orthorhombic Ga3PAs2 [Imm2] by LDA → cell volume V 256.0 Å³, number of atoms in the cell 12, volume per atom 21.34 Å³
orthorhombic Zn3O2Se [Imm2] by MACE-MPA-0 (machine-learned potential) → volume of the unit cell (12 atoms) 183.4 Å³
orthorhombic RbCdF3 [Cmmm] by r²SCAN → cell volume 346.4 Å³, number of formula units Z 4, volume per atom 17.32 Å³
Ca2PdAs [Fm-3m] by r²SCAN → conventional cell volume (16 atoms) 353.4 Å³
GaInN2 [R-3m] by PBEsol → volume of the conventional unit cell (hexagonal axes, 12 atoms) 131.8 Å³, volume per atom 10.98 Å³
cubic Sn3InO [Pm-3m] by r2SCAN+D3(BJ) → unit cell volume 113.0 Å³, number of atoms in the cell 5
monoclinic AgCNS by r²SCAN → volume of the unit cell 570.3 Å³, number of formula units Z 8, volume per atom 17.82 Å³
orthorhombic Cu2CdSnS2Se2 [Fmm2] by PBEsol → conventional cell volume 713.0 Å³, number of atoms in the cell 32